Simulation summary

| formula | symmetry | case | theory | remark | result |
|---|---|---|---|---|---|
| hexagonal As1 Ba1 Cu1 | P-6m2, #187 | - | DFT (PBEsol) | - | θ_D from elastic constants 277.5 K |
| Mo2C/ZnSe(110) stack | - | - | r²SCAN with HSE06 band edges | this method failed a lab check: a barrier's change between two contacts on one III–V crystal; this method failed a lab check: a barrier's change between two nitrides or other such compounds on Si or Ge | E_c − E_F at the interface 0.47 eV; E_F − E_v at the interface 1.82 eV |
| K2SrV4O12 | P4/nbm | - | r2SCAN meta-GGA | - | hole–LO-phonon Fröhlich coupling α_h 12.7; mean polar LO phonon energy 40 meV |
| tetragonal MnCuAs | - | - | r²SCAN+SOC | - | magnetocrystalline anisotropy K -0.50 MJ/m³; MCA energy -0.14 meV per magnetic atom |
| tetragonal Al8 Au1 | I4/mmm, #139 | +0.75% equibiaxial strain in (100) | r2SCAN meta-GGA | - | atomic volume 16.1 Å³/atom |
| orthorhombic Ga1 In3 P3 Sb1 | Amm2, #38 | - | MACE-MPA-0 (machine-learned potential) | - | θ_D from elastic constants 261.8 K |
| orthorhombic Hf1 Si2 Zr3 | Fmm2, #42 | - | r2SCAN meta-GGA | - | rigidity modulus 99.4 GPa; Young modulus 240 GPa; Poisson's ratio 0.21; D_calc 7.33 g/cc; hydrostatic bulk modulus 136 GPa; elastic anisotropy index Aᵁ 0.12 |
| Sr2LaMg9 | R-3m | - | r2SCAN meta-GGA | - | colour parameter L* 82; CIELAB a* 5; CIELAB b* (+ yellow, − blue) 0.00; chroma in the CIE L*a*b* colour space 5 |
| BeZn4Se5 | I-4 | - | DFT (PBEsol) | - | m_h* (harmonic average over directions) 0.271 m₀; Hill-averaged shear modulus G_H 32.68 GPa; polycrystalline Young's modulus (Hill) 84.45 GPa; elastic modulus C11 103.7 GPa; elastic modulus C12 45.16 GPa |
| monoclinic Li1 Pa1 Se4 Tl2 | P2/m, #10 | - | r²SCAN+rVV10 | - | conduction-band density-of-states effective mass 5.0 m₀; conduction band effective density of states N_c at 300 K 2.8e+20 cm^-3; energy distance from the lowest conduction band to the next 0.08 eV; hole eff. mass 0.74 m₀; m*_DOS,h 1.0 m₀; VB effective density of states at 300 K 2.6e+19 cm^-3 |
| tetragonal Ac1 F1 S1 | P4/nmm, #129 | fluorine-site oxygen (O_F) | r²SCAN with HSE06 band edges | - | ε(+1/−1) − E_v 0.78 eV; E_c − ε(+1/−1) 2.14 eV |
| (100) orthorhombic Hg1 Te2 Zn1 surface | Pna21, #33 | thickness t = 7.7 Å | EV93 | - | surface EA 3.41 eV |